First-principles data

At the r²SCAN level, 4H-AlN (space group P63mc) (at 300 K) shows a frequency below which heat is carried in 100 nm grains (50%) of 279 cm-1 and a frequency below which heat is carried in 100 nm grains (90%) of 469 cm-1.

According to r²SCAN, Ba6Lu2W3O18 (space group R-3m) (temp. 300 K) has a frequency below which heat is carried in 100 nm grains (50%) of 73 cm-1 and a frequency below which heat is carried in 100 nm grains (90%) of 296 cm-1.

According to r²SCAN, MgAs2O6 (space group P-31m) (temp. 300 K) has a frequency below which heat is carried in 100 nm grains (50%) of 142 cm-1 and a frequency below which heat is carried in 100 nm grains (90%) of 372 cm-1.

At the r2SCAN+rVV10 level, aluminum selenide (space group Cc) (temp. 600 K) shows a frequency below which heat is carried in 100 nm grains (50%) of 50 cm-1 and a frequency below which heat is carried in 100 nm grains (90%) of 120 cm-1.

At the r2SCAN+rVV10 level, Bi2OS2 (space group C2/m) (at 300 K) shows a frequency below which heat is carried in 100 nm grains (50%) of 46 cm-1 and a frequency below which heat is carried in 100 nm grains (90%) of 375 cm-1.

At the r²SCAN level, zinc silicate (space group R-3) (temp. 600 K) shows a frequency below which heat is carried in 100 nm grains (50%) of 57 cm-1 and a frequency below which heat is carried in 100 nm grains (90%) of 136 cm-1.

According to r2SCAN+U, SrNi2TeO6 (space group R3) (at 300 K) has a frequency below which heat is carried in 100 nm grains (50%) of 72 cm-1 and a frequency below which heat is carried in 100 nm grains (90%) of 163 cm-1.

At the r²SCAN level, praseodymium gallate (space group Pnma) (temp. 300 K) shows a frequency below which heat is carried in 100 nm grains (50%) of 76 cm-1 and a frequency below which heat is carried in 100 nm grains (90%) of 360 cm-1.

According to r2SCAN+rVV10, AcHICl (space group R3m) (at 300 K) has a frequency below which heat is carried in 100 nm grains (50%) of 46 cm-1 and a frequency below which heat is carried in 100 nm grains (90%) of 94 cm-1.

According to r²SCAN, cristobalite-type boron arsenate (space group I-4) (temp. 300 K) has a frequency below which heat is carried in 100 nm grains (50%) of 123 cm-1 and a frequency below which heat is carried in 100 nm grains (90%) of 225 cm-1.

At the r2SCAN+rVV10 level, K2PdSe2 (space group Immm) (temp. 300 K) shows a frequency below which heat is carried in 100 nm grains (50%) of 59 cm-1 and a frequency below which heat is carried in 100 nm grains (90%) of 119 cm-1.

According to r²SCAN, half-Heusler titanium cobalt antimonide (space group F-43m) (temp. 300 K) has a frequency below which heat is carried in 100 nm grains (50%) of 108 cm-1 and a frequency below which heat is carried in 100 nm grains (90%) of 225 cm-1.

According to r²SCAN, M-fergusonite praseodymium niobate (temp. 600 K) has a frequency below which heat is carried in 100 nm grains (50%) of 81 cm-1 and a frequency below which heat is carried in 100 nm grains (90%) of 389 cm-1.

At the r²SCAN level, Ba2Gd2Si4O13 (space group C2/c) (at 300 K) shows a frequency below which heat is carried in 100 nm grains (50%) of 57 cm-1 and a frequency below which heat is carried in 100 nm grains (90%) of 292 cm-1.

According to r2SCAN+rVV10, Ba2HBr2F (space group P-4m2) (temp. 300 K) has a frequency below which heat is carried in 100 nm grains (50%) of 62 cm-1 and a frequency below which heat is carried in 100 nm grains (90%) of 101 cm-1.

According to r²SCAN, BaCaSi (space group Pnma) (temp. 300 K) has a frequency below which heat is carried in 100 nm grains (50%) of 42 cm-1 and a frequency below which heat is carried in 100 nm grains (90%) of 159 cm-1.

At the r²SCAN level, BaGa2GeS6 (space group P1) (at 300 K) shows a frequency below which heat is carried in 100 nm grains (50%) of 39 cm-1 and a frequency below which heat is carried in 100 nm grains (90%) of 167 cm-1.

According to r²SCAN, Ca2NbO3N (space group Cmc21) (at 600 K) has a frequency below which heat is carried in 100 nm grains (50%) of 88 cm-1 and a frequency below which heat is carried in 100 nm grains (90%) of 449 cm-1.

According to r²SCAN, ordered Sn0.25Ge0.25Si0.5 (space group I-42d) (temp. 600 K) has a frequency below which heat is carried in 100 nm grains (50%) of 78 cm-1 and a frequency below which heat is carried in 100 nm grains (90%) of 137 cm-1.

At the r2SCAN+rVV10 level, Sr2BiAlSe5 (space group Cmc21) (temp. 300 K) shows a frequency below which heat is carried in 100 nm grains (50%) of 43 cm-1 and a frequency below which heat is carried in 100 nm grains (90%) of 140 cm-1.

At the r2SCAN+rVV10 level, Tm(OH)2Cl (space group Pnma) (temp. 300 K) shows a frequency below which heat is carried in 100 nm grains (50%) of 78 cm-1.

At the r2SCAN+rVV10 level, SbSiSe3 (space group R-3) (temp. 300 K) shows a frequency below which heat is carried in 100 nm grains (50%) of 35 cm-1 and a frequency below which heat is carried in 100 nm grains (90%) of 91 cm-1.

According to r²SCAN, X2-erbium monosilicate (space group C2/c) (temp. 600 K) has a frequency below which heat is carried in 100 nm grains (50%) of 54 cm-1 and a frequency below which heat is carried in 100 nm grains (90%) of 261 cm-1.

According to r²SCAN, RbBe2F5 (space group C2) (temp. 300 K) has a frequency below which heat is carried in 100 nm grains (90%) of 500 cm-1.